When MgGeZn₂SO₃ (space group Pmm2) is calculated with DFT-HSE06, the highest zone-centre vibration of the computed cell is 640.2 cm⁻¹.

When MgCdIn₄O₈ (space group F4̄3m) is calculated with DFT-r2SCAN, the highest zone-centre vibration of the computed cell is 627.3 cm⁻¹ and the energy of mixing from CdIn2O4 and MgIn2O4 in the Fd-3m structure is 9.449 meV/atom.

When KTlInTaSe₄ (space group I222) is calculated with DFT-r2SCAN, the highest zone-centre vibration of the computed cell is 275.2 cm⁻¹ and the energy of mixing from KTl2TaSe4 and KIn2TaSe4 in the I-42m structure is -1.727 meV/atom.

We ran DFT-HSE06 on Al₃GaPNAs₂ (space group Amm2) and found that its highest zone-centre vibration of the computed cell is 603.8 cm⁻¹ and its energy of mixing from Al3GaN2As2 and Al3GaP2As2 in the Amm2 structure is 87.43 meV/atom.

When Ga₄PNAs₂ (space group Pm) is calculated with DFT-r2SCAN, the highest zone-centre vibration of the computed cell is 555.4 cm⁻¹ and the energy of mixing from Ga2NAs and Ga2PAs in the Pmc21 structure is 56.38 meV/atom.

When Sc3InBi2O4 (space group Amm2) is calculated with MACE-MPA-0 (machine-learned potential), the highest zone-centre vibration of the computed cell is 654.3 cm⁻¹.

When ordered Sn₀.₅Ge₀.₅Se₂ (space group C2) is calculated with DFT-PBEsol, the highest zone-centre vibration of the computed cell is 290.0 cm⁻¹ and the energy of mixing from GeSe2 and SnSe2 in the I-42d structure is -2.025 meV/atom.

We ran optPBE-vdW on BaSe₂O₆ (space group R3) and found that its highest zone-centre vibration of the computed cell is 823.3 cm⁻¹.

We ran PET-OMAD-S (machine-learned potential) on AgZnInSe3 (space group P1) and found that its highest zone-centre vibration of the computed cell is 226.8 cm⁻¹.

We ran MACE-MPA-0 (machine-learned potential) on Ca₂GaSbO₆ (space group I4/m) and found that its highest zone-centre vibration of the computed cell is 741.4 cm⁻¹.

We ran SevenNet-0 (machine-learned potential) on Cd3Ir2Ag (space group P4/mmm) and found that its highest zone-centre vibration of the computed cell is 169.9 cm⁻¹.

When ZnTlAlSe₂STe (space group P1) is calculated with DFT-HSE06, the highest zone-centre vibration of the computed cell is 412.8 cm⁻¹ and the energy of mixing from ZnTlAlSe3Te and ZnTlAlS3Te in the P1 structure is -1.133 meV/atom.

We ran DFT-PBEsol on Ba2Sr2SO3 (space group I4/mmm) and found that its highest zone-centre vibration of the computed cell is 340.0 cm⁻¹.

We ran PET-OMat-S (machine-learned potential) on AlNiPt₂ (space group P4/mmm) and found that its highest zone-centre vibration of the computed cell is 285.4 cm⁻¹.

When HfTaIn4 (space group P4/mmm) is calculated with MACE-MPA-0 (machine-learned potential), the highest zone-centre vibration of the computed cell is 169.8 cm⁻¹ and the energy of mixing from HfIn2 and TaIn2 in the P4/mmm structure is -1.120 meV/atom.

When MnFeInGa (space group Pmmm) is calculated with HISS (remark: doubtful), the highest zone-centre vibration of the computed cell is 231.7 cm⁻¹ and the energy of mixing from MnFeGa2 and MnFeIn2 in the P4/mmm structure is 25.24 meV/atom.